| crystal | symmetry | theory | bulk modulus [GPa] |
|---|---|---|---|
| LaAu2Al4Si | #129 | r2SCAN | 109 |
| Ca2Pd4AgGa3 | P-4m2 | r2SCAN | 95 |
| Y5Ru4Pd | P4/mmm | r2SCAN | 114 |
| InAl3PAs3 | #156 | PBEsol | 70 |
| V3GeC2 | #194 | r2SCAN | 201 |
| In2PAs | #166 | r2SCAN | 56 |
| Ba3CrHf2O9 | #12 | r²SCAN+U | 170 |
| C3H3CsN2O3S | #14 | r²SCAN+rVV10 | 20 |
| SrMoNiP2 | #119 | r2SCAN | 87 |
| Ba2Cu2Cr2TeS5 | #6 | SevenNet-0 (machine-learned potential) | 54 |
| LiCa2AgF6 | #146 | PBEsol | 58 |
| zirconium monosulfide | #189 | r2SCAN | 123 |
| MnIr4Al3 | #139 | r2SCAN | 243 |
| Hg2P3Cl | #15 | r2SCAN | 56 |
| Sr4Sb2S | I4/mmm | PET-MAD-S 1.6 (machine-learned potential) | 37 |
| strontium indium sulfide | #70 | r²SCAN+rVV10 | 41 |